DFT results

r²SCAN predicts that Ge7Si5 (space group Pm) has a cell volume of 259.1 Å³ and a number of atoms in the cell of 12. r2SCAN+SOC predicts that tetragonal CaRuB (space group P4/nmm) has a cell volume (6 atoms) of 128.1 Å³. PET-OMATPES (a learned potential that was trained on r2SCAN), at its own relaxed structure and not DFT's predicts that tetragonal Rh$_{2}$FeSn (space group I4/mmm) has a cell volume (8 atoms) of 119.8 Å³. GGA-PBEsol predicts that D024 HfPt3 (space group P63/mmc) has a cell volume of 253.4 Å³, a number of formula units Z of 4 and a volume per atom of 15.84 Å³. PET-OMAD-S (machine-learned potential) predicts that Sc2AgSn (space group Fm-3m) has a cell volume of 326.8 Å³, a number of atoms in the cell of 16 and a volume per atom of 20.43 Å³. GGA-PBEsol predicts that orthorhombic Nb$_{3}$VO$_{8}$ (space group Immm) (remark: doubtful) has a cell volume of 269.8 Å³ and a number of atoms in the cell of 24. r²SCAN predicts that tetragonal LaPd$_{8}$Au$_{4}$ (space group I4/mmm) has a cell volume of 456.8 Å³ and a number of atoms in the cell of 26. GGA-PBE gives rock-salt VC (space group Fm-3m) a cell volume (Z = 4) of 71.76 Å³. HSE06+D3 predicts that Ba2TeI2 (space group R-3m) has a cell volume (hexagonal axes, 15 atoms) of 683.1 Å³ and a volume per atom of 45.54 Å³. GGA-PBEsol predicts that tetragonal Fe$_{8}$B$_{3}$C (space group P422) has a cell volume (Z = 1) of 102.5 Å³. GGA-PBEsol predicts that tetragonal Cu$_{8}$Ga (space group I4/mmm) has a cell volume (18 atoms) of 209.3 Å³. r2SCAN+D3(BJ) predicts that Li2Zn3Al (space group R-3m) has a cell volume (hexagonal axes, Z = 3) of 277.7 Å³ and a volume per atom of 15.43 Å³. r²SCAN predicts that hexagonal W$_{3}$Mo$_{5}$N$_{8}$ (space group P-6m2) has a cell volume of 161.4 Å³, a number of formula units Z of 1 and a volume per atom of 10.09 Å³. HISS gives tetragonal Ti$_{2}$Cu$_{4}$Ni$_{2}$B (space group I4/mmm) a cell volume (18 atoms) of 215.5 Å³ and a volume per atom of 11.97 Å³. SCAN+rVV10 predicts that trigonal Ga$_{3}$AlPAs$_{3}$ (space group P3m1) has a cell volume of 175.7 Å³ and a number of formula units Z of 1. GGA-PBEsol gives tetragonal Ni$_{3}$AuIn$_{2}$ (space group I4mm) a cell volume of 186.5 Å³ and a number of formula units Z of 2. r²SCAN gives triclinic Cs$_{2}$Cr$_{2}$UO$_{9}$(NO$_{3}$)$_{2}$ (space group P-1) a cell volume (Z = 2) of 761.6 Å³ and a volume per atom of 17.31 Å³. PBE+D3(BJ) predicts that zinc-blende CdS has a cell volume of 204.6 Å³ and a number of atoms in the cell of 8. GGA-PBEsol gives rhombohedral FrPtF$_{6}$ (space group R-3m) (remark: doubtful: two programs disagree under PBEsol) a cell volume (hexagonal axes) of 463.7 Å³ and a number of formula units Z of 3. GGA-PBEsol predicts that triclinic PtAuSnGe$_{7}$ (space group P1) has a cell volume (10 atoms) of 188.3 Å³. vdW-DF-cx predicts that orthorhombic LiAu$_{4}$ (space group Immm) has a cell volume (Z = 2) of 168.0 Å³. GGA-PBE gives D022 TiAl3 (space group I4/mmm) a cell volume of 127.5 Å³, a number of formula units Z of 2 and a volume per atom of 15.94 Å³. r²SCAN gives tetragonal Cs$_{2}$NiF$_{5}$ (space group P4/mmm) a cell volume of 166.8 Å³ and a number of atoms in the cell of 8. GGA-PBE predicts that buetschliite-type K$_{2}$Mn(SeO$_{3}$)$_{2}$ has a cell volume (hexagonal axes) of 532.6 Å³ and a number of formula units Z of 3. SevenNet-0 (machine-learned potential) gives hexagonal K$_{2}$VCS (space group P-6m2) a cell volume (Z = 1) of 115.8 Å³. PET-OMat-S (machine-learned potential) gives tetragonal Sc$_{3}$ZrCu$_{2}$ (space group P4/mmm) a cell volume (6 atoms) of 115.9 Å³. PET-OMat-S (machine-learned potential) predicts that InAl4P2N3 (space group R3m) has a cell volume (hexagonal axes) of 460.0 Å³ and a number of atoms in the cell of 30. PET-OMAD-S (machine-learned potential) predicts that B2PN (space group P-4m2) has a cell volume of 34.61 Å³ and a number of formula units Z of 1. rev-vdW-DF2 predicts that trigonal RbCdTlCl$_{6}$ (space group P312) has a cell volume (Z = 1) of 281.0 Å³. r2SCAN+rVV10 gives orthorhombic CoSeI (space group Pmmn) a cell volume of 143.6 Å³ and a number of atoms in the cell of 6. r²SCAN predicts that monoclinic Cr$_{2}$CN (space group C2/m) has a cell volume of 71.04 Å³ and a number of formula units Z of 2. r²SCAN predicts that V2Pd5Au5 (space group P-1) has a cell volume of 191.0 Å³ and a number of formula units Z of 1.